Simulation summary

| Compound | Space group | Functional | Result |
|---|---|---|---|
| TiMnCu4Al2 | P4/mmm | r²SCAN | C11 258 GPa; C12 36.4 GPa; C13 119 GPa; C33 174 GPa; C44 104 GPa; C66 22.3 GPa |
| MoFe4 | I4/m | r²SCAN | C11 311 GPa; C12 133 GPa; C13 155 GPa; C33 273 GPa; C44 105 GPa; C66 85.1 GPa |
| Fe7(HPO4)4(PO4)2 | P-1 | r²SCAN+U | C11 182 GPa; C12 65.5 GPa; C13 49.9 GPa; C22 178 GPa; C23 80.0 GPa; C33 145 GPa |
| cubic Laves phase NaAu2 | - | r²SCAN | C11 112 GPa; C12 69.8 GPa; C44 39.6 GPa |
| KReO4 | I41/a | r²SCAN | C16 -3.7 GPa |
| PtCu3Au2 | Cmmm | r²SCAN | C44 78.5 GPa; C55 78.2 GPa; C66 61.3 GPa |
| AgAuO2 | P21/c | r²SCAN | C46 -9.7 GPa |
| CsRbSnS3 | C2/m | r²SCAN+rVV10 | C11 32.8 GPa; C12 5.6 GPa; C13 15.6 GPa; C22 39.1 GPa; C23 6.4 GPa; C33 39.3 GPa |